Computed values

crystal, space group, case, theory, remark, result
Ga4MnZnSe8, C2, for T = 300 K, r2SCAN+rVV10, -, lattice thermal conductivity along the a axis 5.7 W/m-K; b-axis lattice thermal conductivity 7.7 W/m-K; lattice thermal conductivity along the c axis 5.3 W/m-K
ZnCoS2, Pmc21, -, Boltzmann equation in r2SCAN+rVV10, without scattering by spins, "lattice thermal conductivity anisotropy ratio κ_max/κ_min at 300 K (BTE, r2SCAN) 1.12; minimum principal component of κph(300 K) from the BTE at the r²SCAN level 31.60 W/m-K; direction-averaged lattice thermal conductivity κL at 300 K from dispersion-corrected r2SCAN 33.1 W/m-K"
CrS2, P-3m1, -, optB88-vdW, -, density of states N(E) averaged over approximately EF ± 0.4 eV 0.655 states/eV per atom; spin polarisation of the electronic states near the Fermi level 80.99 %; largest on-site spin moment 2.343 μB
silver phosphate, Pmn21, -, r2SCAN meta-GGA, -, hydrostatic pressure coefficient of the energy gap 14.1 meV/GPa; calculated band gap volume deformation potential -1.02 eV; calculated slope of the minimum direct gap vs. ln(V/V0) -1.50 eV; inverse volume compressibility 72.4 GPa
AlPdRhZr, I-4m2, -, PET-OMat-S (machine-learned potential), -, elastic tensor component C44 57.18 GPa; polycrystalline Poisson's ratio ν (Hill average) 0.431
chalcopyrite silver gallium selenide, I-42d, -, HSE06+SOC, -, "σ/τ (undoped, 900 K) 0.00097 ×10¹⁸ per Ω m s"
Cu2NiP, R3m, -, r2SCAN meta-GGA, -, "plasma frequency ωp 5.25 eV; RMS Fermi velocity 5.36 ×10⁵ m/s; product of resistivity and mean free path 10.7 ×10⁻¹⁶ Ω m²; minimum plasma frequency 2.85 eV; ωp,max 6.10 eV; ρλ product along the best axis 8.18 ×10⁻¹⁶ Ω m²"
Sc2Ag2Ga3, Cmcm, -, r2SCAN meta-GGA, -, ρλ along the worst axis 28.9 ×10⁻¹⁶ Ω m²